Computed values

[r2SCAN+rVV10] aluminum monotelluride (AlTe) in R-3m, #166: C11 = 73.5 GPa, C12 = 20.4 GPa, C13 = 8.7 GPa, C33 = 29.6 GPa, C44 = 8.8 GPa, C14 = 0.5 GPa
[r²SCAN] Ti3SiC in Pnma: C44 = 144 GPa, C55 = 125 GPa, C66 = 160 GPa